Computed values

ThCr2Si2-type SrCo2Si2, ISPIN = 1; r2SCAN; density: 5.26 g/cm³; cohesive energy: 4.57 eV/atom; states at Fermi level: 0.32 per eV per atom
antiperovskite Sc3AlC; r2SCAN; density: 3.16 g/cm³; energy above competing phases: -159 meV/atom; cohesive energy: 5.35 eV/atom; states at Fermi level: 0.09 per eV per atom